First-principles data

r2SCAN run on PtGaTaO6 in P42nm, (110) surface, ending in 3 O over Pt2Ga2Ta2O6 finished: E_vac − E_F = 6.88 eV
r2SCAN+rVV10 run on Fr2RbCmCl6 in Fm-3m, cubic finished: occupied Cl 3p band center relative to the valence band maximum = -1.44 eV
r2SCAN run on CaRu2GaP in I4mm, tetragonal finished: electric field gradient V_zz at Ca = -3.55 ×10²¹ V/m², η of the EFG at Ca = 0.00, magnitude of the Ca quadrupole coupling constant = 3.50 MHz, highest nuclear quadrupole resonance frequency of calcium = 0.749 MHz, electric field gradient V_zz at Ru = 8.88 ×10²¹ V/m², η of the EFG at Ru = 0.22
r2SCAN run on Ga4BAs3Sb2 in R3m finished: heat of formation = -0.18 eV atom⁻¹